According to PBEsol, trigonal In₃Al₃Sb₂As₄ (space group No. 156) (at a pressure of 1 GPa) has a lowest optical-branch frequency at the BZ center (negative for an imaginary mode) of 28.22 cm-1.
At the r²SCAN+rVV10 level, triclinic C₃₆H₃₈ (space group No. 2) shows a calculated bandgap energy of 2.75 eV.
At the r²SCAN+U level, monoclinic terbium zinc manganese oxide (Tb₂ZnMnO₆) (space group No. 14) shows a Tb 5d PDOS per atom integrated over occupied states of 1.2, a mean energy of the filled terbium 5d states measured from the valence band edge of -2.86 eV, a Zn 3d PDOS per atom integrated over occupied states of 9.9, a mean energy of the filled zinc 3d states measured from the valence band edge of -4.38 eV, a Mn 3d PDOS per atom integrated over occupied states of 4.8 and a mean energy of the filled manganese 3d states measured from the valence band edge of -3.58 eV.
At the MS0 level, monoclinic Sn₃GeSe₄ (space group No. 8) (at a pressure of 0.5 GPa) shows a calculated smallest valence-to-conduction band gap at the same k-point of 0.950 eV.
According to r2SCAN, tetragonal praseodymium cobalt silicide (PrCoSi) (space group No. 129) has a real dielectric function ε1(633 nm) of 4.1 and a dielectric loss factor ε″ at 633 nm wavelength of 17.
According to r²SCAN+rVV10 with HSE06 band edges, interstitial H in orthorhombic arsenic(II) sulfide (AsS) (space group No. 60) has an ε(+1/−1) − Ev of 0.81 eV and an Ec − ε(+1/−1) of 0.39 eV.
At the r²SCAN+rVV10 level, La3AuS6 (space group P-1) shows a ΔHf of -1.85 eV/atom.
At the r2SCAN level, cubic ScRuPtIn intermetallic (space group No. 216) shows a Sc 3d projected DOS at the Fermi level (states/eV per Sc atom) of 0.12, a Ru 4d projected DOS at the Fermi level (states/eV per Ru atom) of 0.23, a Pt 5d projected DOS at the Fermi level (states/eV per Pt atom) of 0.079, an In 5s projected DOS at the Fermi level (states/eV per In atom) of 0.002 and an In 5p projected DOS at the Fermi level (states/eV per In atom) of 0.086.
At the r2SCAN level, La2Cu2Ag3 (space group C2/m) shows a real dielectric function ε1(633 nm) of -5.7 and a dielectric loss factor ε″ at 633 nm wavelength of 16.
According to r²SCAN+rVV10, non-crystalline Si₀.₆₉Ca₀.₂₂Al₀.₀₉O₀.₅₀₃N₀.₈₂₁ (remark: a learned potential made the glass) has a mass density of 2.914 g/cc, a modulus of elasticity of 143.147 GPa, an average cation CN of 4.487, a mean bond length of 1.961 angstrom and an energy of formation from the elements of -1.884 eV/atom.
According to r2SCAN, orthorhombic Mg₄(CN₂)N₂ (space group No. 62) has an E above hull of 77 meV per atom, a cohesive energy of 4.51 eV/atom and a ρ of 2.74 g/cc.
At the r2SCAN level, tetragonal praseodymium nickel silicide (PrNi₂Si₂) (space group No. 139) shows a ΔHf of -0.80 eV/atom.